First-principles data

Crystal; Symmetry; Theory; Remark; Result
CsCl-type RuSi; -; PBEsol; -; "unit-cell volume (2 atoms) 24.67 Å³; volume per atom 12.33 Å³"
diaspore (AlO2H); -; r2SCAN+rVV10; -; "unit cell volume (16 atoms) 116.8 Å³; volume per atom 7.300 Å³"
tetragonal MoTa6; I4/mmm; PBEsol; -; "volume of the unit cell 241.9 Å³; number of formula units Z 2; volume per atom 17.28 Å³"
orthorhombic VBiBa2O6; Cmc21; r2SCAN; -; "volume of the conventional unit cell (Z = 4) 754.0 Å³; volume per atom 18.85 Å³"
TaNbN2; P-6; PBEsol; -; "conventional cell volume 135.0 Å³; number of formula units Z 3; volume per atom 11.25 Å³"
LiH; P63/mmc; r2SCAN+rVV10; -; "cell volume V 37.12 Å³; number of atoms in the cell 4"
trigonal Al2LaGe2; P-3m1; r2SCAN; -; "volume of the unit cell 112.4 Å³; number of atoms in the cell 5; volume per atom 22.49 Å³"
cubic FeMg3O4; Pm-3m; LDA; not the ground state; "volume of the conventional unit cell 72.59 Å³; number of formula units Z 1; volume per atom 9.074 Å³"
tetragonal SnAg2Ni2Sb; P4mm; r2SCAN; -; "unit cell volume 102.0 Å³; number of atoms in the cell 6"
tetragonal ZnIr2Zr; P4/mmm; LAK; -; cell volume V (4 atoms) 64.31 Å³
tetragonal Be2GeO4; I-42d; HSE06; -; "conventional cell volume (28 atoms) 241.9 Å³; volume per atom 8.640 Å³"
monoclinic Al2Ga4As5P; Cm; optPBE-vdW; -; unit cell volume (Z = 2) 562.2 Å³
cubic Au3Cr; Pm-3m; HSE03; not the ground state; "unit cell volume (4 atoms) 69.55 Å³; volume per atom 17.39 Å³"
rhombohedral Al2Cd3Bi2Te3; R3m; r2SCAN+rVV10; -; unit cell volume (hexagonal axes, 30 atoms) 1000 Å³
orthorhombic TiZrN2I2; Pmm2; MACE-MPA-0+D3(BJ) (machine-learned potential); -; "unit cell volume 135.5 Å³; number of formula units Z 1; volume per atom 22.58 Å³"
hexagonal Ga2Y; P6/mmm; r2SCAN+rVV10; -; unit cell volume (Z = 1) 61.74 Å³
tetragonal MnCs2Cl4F2; I4/mmm; r2SCAN+U+rVV10; -; "unit cell volume 473.6 Å³; number of formula units Z 2"
cubic NiAg3; Pm-3m; EAM (force field); -; "unit cell volume 63.43 Å³; number of formula units Z 1"
Li2BiGaO4; P-3m1; PBEsol; -; unit cell volume (Z = 1) 109.2 Å³
orthorhombic VPt2Ge; Pmma; r2SCAN; -; "unit cell volume (Z = 2) 123.4 Å³; volume per atom 15.43 Å³"
hexagonal PtCaO3; P63mc; r2SCAN; -; "volume of the unit cell 141.9 Å³; number of atoms in the cell 10"
monoclinic Pb4S3Te; C2/m; HSEsol; -; "unit-cell volume 438.6 Å³; number of formula units Z 2"
tetragonal SnZnRb2Te4; I-42m; r2SCAN+rVV10; -; conventional cell volume (Z = 2) 557.8 Å³
C6H10N18O4; P21/c; r2SCAN+rVV10; -; "unit cell volume 731.1 Å³; number of atoms in the cell 76; volume per atom 9.620 Å³"
tetragonal In3MgBa; I-4m2; r2SCAN+D3(BJ); -; unit cell volume (10 atoms) 289.1 Å³
CsCaScBr6; P312; r2SCAN+rVV10; -; unit cell volume (9 atoms) 352.1 Å³
rhombohedral CrTiC2; R-3m; PBE; doubtful; "conventional cell volume (hexagonal axes, 12 atoms) 110.6 Å³; volume per atom 9.213 Å³"
MoAlSi; Fdd2; r2SCAN; -; unit cell volume (48 atoms) 680.6 Å³
orthorhombic CuLaOS; Cmme; MACE-MPA-0 (machine-learned potential); -; "volume of the conventional unit cell 292.6 Å³; number of formula units Z 4"
orthorhombic SnSi3Ge4; Pmm2; MACE-MPA-0 (machine-learned potential); -; "cell volume V 186.2 Å³; number of formula units Z 1; volume per atom 23.27 Å³"
triclinic RbSbS2; P-1; PBEsol; -; "unit-cell volume 467.3 Å³; number of formula units Z 4"
thortveitite-type Mn2P2O7; C2/m; PET-OMat-S (machine-learned potential); -; "unit cell volume 262.2 Å³; number of atoms in the cell 22"